Computed values

formula, space group, system, functional, longest N bond length in the first coordination shell [Å], volumetric strain [%]
C7H5Br2NO2, P-1, at 4.5 GPa, HSE06+D3, 1.362, -19.41